Crystal, Symmetry, Case, Theory, Remark, Result
(103) BaNi2P2 surface, "I4/mmm, No. 139", spin-unpolarized, DFT (r2SCAN), -, workfunction 3.53 eV
MgSi2B12, "Pnma, No. 62", "As(Si) defect, growth environment most conducive to this defect, lattice site 4c (0.42, 0.25, 0.1)", r2SCAN with HSE06 band edges, -, defect formation energy at mid-gap 0.61 eV
Cs3Pm2AcTe6, "C2/m, No. 12", -, r2SCAN+rVV10, -, m_h* (∥ a) 0.50 mₑ; hole effective mass along the b axis 0.50 mₑ; hole effective mass perpendicular to the ab plane 2.6 mₑ
TaMo6, "R-3m, No. 166", ε_biax = +2% in the (0001) plane, DFT (PBEsol), -, lowest zone-center optical phonon frequency (negative if imaginary) 154.8 cm-1
Hf3Au4, "I4/mmm, No. 139", -, OFR2, -, calculated band gap E_g 0.00 eV
RaCaPd2O6, "P3m1, No. 156", -, DFT (PBEsol), without LO-TO splitting, top zone-centre optical mode 628 cm-1
CsHBrI, Pm, -, DFT (PBEsol), -, lowest zone-center optical phonon frequency (negative if imaginary) 26.35 cm-1; average ε_∞ 2.947; polarization-averaged long-wavelength refractive index 1.717
AuSn4Sb2, "C2/m, No. 12", -, r2SCAN+rVV10, -, Bader partial charge averaged over Au sites -0.89 e; Bader partial charge averaged over Sn sites 0.41 e; Bader partial charge averaged over Sb sites -0.37 e